DFT results

Calculations on orthorhombic Ba3P3O10Cl (Pca21) with PBEsol yield a unit cell volume (68 atoms) of 1115 Å³.